{"compound": "SrInBi", "space_group": "Pnma, #62", "method": "r2SCAN+rVV10", "In–In nearest-neighbor distance [angstrom]": 2.86, "In–Bi nearest-neighbor distance [angstrom]": 2.96, "Sr–Bi nearest-neighbor distance [angstrom]": 3.39}
{"compound": "Na4GeS4", "space_group": "P-421c, #114", "method": "r2SCAN", "Ge–S nearest-neighbor distance [angstrom]": 2.23, "Na–S nearest-neighbor distance [angstrom]": 2.77}
{"compound": "C9H12Cl2CuN4", "space_group": "P-1, #2", "method": "r2SCAN+rVV10", "N–H nearest-neighbor distance [angstrom]": 1.03, "C–H nearest-neighbor distance [angstrom]": 1.08, "C–N nearest-neighbor distance [angstrom]": 1.33, "Cu–N nearest-neighbor distance [angstrom]": 1.94, "H–Cl nearest-neighbor distance [angstrom]": 2.15, "Cu–Cl nearest-neighbor distance [angstrom]": 2.21}
{"compound": "Ag(NH3)I", "space_group": "P21/m, #11", "method": "r2SCAN+rVV10", "N–H nearest-neighbor distance [angstrom]": 1.02, "Ag–N nearest-neighbor distance [angstrom]": 2.22, "Ag–I nearest-neighbor distance [angstrom]": 2.72}
{"compound": "Hf3Fe8Si", "space_group": "R3m", "method": "r2SCAN", "Fe–Fe nearest-neighbor distance [angstrom]": 2.42, "Fe–Si nearest-neighbor distance [angstrom]": 2.76, "Hf–Fe nearest-neighbor distance [angstrom]": 2.79}
{"compound": "SrTeSe3", "space_group": "Pnma, #62", "method": "r2SCAN+rVV10", "Te–Se nearest-neighbor distance [angstrom]": 2.51, "Sr–Se nearest-neighbor distance [angstrom]": 3.17}
{"compound": "Eu3YV4O16", "space_group": "C222, #21", "method": "r2SCAN", "V–O nearest-neighbor distance [angstrom]": 1.71, "Y–O nearest-neighbor distance [angstrom]": 2.32, "Eu–O nearest-neighbor distance [angstrom]": 2.34}
{"compound": "K2TlUBr8", "space_group": "P2/m, #10", "method": "r2SCAN+U", "U–Br nearest-neighbor distance [angstrom]": 2.76, "Tl–Br nearest-neighbor distance [angstrom]": 2.79, "K–Br nearest-neighbor distance [angstrom]": 3.21}
{"compound": "BaSeO4", "space_group": "I41/a, #88", "method": "r2SCAN", "Se–O nearest-neighbor distance [angstrom]": 1.65, "Ba–O nearest-neighbor distance [angstrom]": 2.77}
{"compound": "Ca2MnCrN4", "space_group": "Pmmn, #59", "method": "r2SCAN", "Cr–N nearest-neighbor distance [angstrom]": 1.74, "Mn–N nearest-neighbor distance [angstrom]": 1.98, "Ca–N nearest-neighbor distance [angstrom]": 2.36}
{"compound": "Ca3WN4", "space_group": "Pnma, #62", "method": "r2SCAN", "W–N nearest-neighbor distance [angstrom]": 1.82, "Ca–N nearest-neighbor distance [angstrom]": 2.22}
{"compound": "Eu2Ta2O7", "space_group": "Cmcm, #63", "method": "r2SCAN", "Ta–O nearest-neighbor distance [angstrom]": 1.90, "Eu–O nearest-neighbor distance [angstrom]": 2.47}
{"compound": "Nd3ScO6", "space_group": "R-3, #148", "method": "r2SCAN", "Sc–O nearest-neighbor distance [angstrom]": 2.12, "Nd–O nearest-neighbor distance [angstrom]": 2.33}
{"compound": "Ni3PoO6", "space_group": "R3", "method": "r2SCAN+U", "Ni–O nearest-neighbor distance [angstrom]": 2.03, "Po–O nearest-neighbor distance [angstrom]": 2.05}
{"compound": "Y6CO2N2", "space_group": "C2/m, #12", "method": "r2SCAN", "Y–O nearest-neighbor distance [angstrom]": 2.38, "Y–C nearest-neighbor distance [angstrom]": 2.39, "Y–N nearest-neighbor distance [angstrom]": 2.41}
{"compound": "Eu2BN2Br", "space_group": "R-3m", "method": "r2SCAN", "B–N nearest-neighbor distance [angstrom]": 1.34, "Eu–N nearest-neighbor distance [angstrom]": 2.47, "Eu–Br nearest-neighbor distance [angstrom]": 3.24}